Na2PdPtIn4 [Amm2] | r2SCAN meta-GGA | interband ε2 at 0.5 eV: 57 | interband ε2 at 0.75 eV: 41 | interband ε2 at 1 eV: 28 | interband ε2 at 1.25 eV: 29 | interband ε2 at 1.5 eV: 23 | interband ε2 at 2 eV: 15